Si₅Ge₂Sn₃ [Cm] by PBEsol → volume of the unit cell 484.4 Å³, number of formula units Z 2, volume per atom 24.22 Å³
Na3MnRh2Se6 [C2/m] by r2SCAN → volume of the unit cell 496.6 Å³, number of formula units Z 2
BaIr₂O₅ [P1̄] by r2SCAN → volume of the unit cell 211.0 Å³, number of formula units Z 2
CuZn₃Sn₂ [Pmm2] by SevenNet-0 (machine-learned potential) (remark: doubtful: it relaxed to a cell whose proportions differ from the given one's by over 8%) → volume of the unit cell 116.9 Å³, number of formula units Z 1
YbZrWO₆ [P4mm] by SevenNet-l3i5 (machine-learned potential) → volume of the unit cell 127.1 Å³, number of formula units Z 1
CuPt-ordered Ga₂SbAs [R3m] by PBEsol → volume of the unit cell (hexagonal axes) 310.9 Å³, number of formula units Z 3
La₃O₄I [P4/mmm] by SG4 → volume of the unit cell (8 atoms) 161.4 Å³
BiCO₃ [R3̄m] by r2SCAN+rVV10 → volume of the unit cell (hexagonal axes) 399.0 Å³, number of formula units Z 6, volume per atom 13.30 Å³
LaTi2Ga4 [I4/mmm] by PBEsol → volume of the unit cell (Z = 2) 253.0 Å³
WSSe [P3̄m1] by GFN1-xTB (tight binding) → volume of the unit cell 107.7 Å³, number of formula units Z 2
WMoBi2Br2 [P-6m2] by rev-vdW-DF2 → volume of the unit cell 143.0 Å³, number of formula units Z 1
WMo7 [Cmmm] by PET-OMAD-S (machine-learned potential) → volume of the unit cell 246.1 Å³, number of atoms in the cell 16
Al5Sb4As [R3m] by PBE+D3(BJ) → volume of the unit cell (hexagonal axes, 30 atoms) 837.7 Å³, volume per atom 27.92 Å³
FeNi₂Au [R3̄m] by EAM (force field) → volume of the unit cell (hexagonal axes, 12 atoms) 155.0 Å³, volume per atom 12.92 Å³
Sr₂ScP₂ [Ibam] by r2SCAN+rVV10 → volume of the unit cell 545.6 Å³, number of atoms in the cell 20
GeTiO₄ [Cmmm] by r2SCAN → volume of the unit cell 119.1 Å³, number of formula units Z 2, volume per atom 9.928 Å³
RhIr₃ [P6̄m2] by r2SCAN → volume of the unit cell 56.56 Å³, number of atoms in the cell 4, volume per atom 14.14 Å³
Na2ThAu2Te4 [C2/m] by PBEsol (remark: doubtful) → volume of the unit cell 530.2 Å³, number of formula units Z 2
alpha-magnesium hydride [P4₂/mnm] by r2SCAN → volume of the unit cell 60.24 Å³, number of atoms in the cell 6, volume per atom 10.04 Å³
InCd₃ [Pm3̄m] by PET-OMat-S (machine-learned potential) → volume of the unit cell 96.91 Å³, number of formula units Z 1, volume per atom 24.23 Å³
Cu₂NiO₃ [P4₂/mmc] by LDA → volume of the unit cell 119.7 Å³, number of atoms in the cell 12, volume per atom 9.979 Å³
Na₃La₂(BO₃)₃ [Amm2] by r2SCAN → volume of the unit cell 424.7 Å³, number of formula units Z 2
FeScTiO5 [P-1] by r2SCAN+U → volume of the unit cell (48 atoms) 546.2 Å³
MgSc₂Zr [P4mm] by WC → volume of the unit cell 91.10 Å³, number of formula units Z 1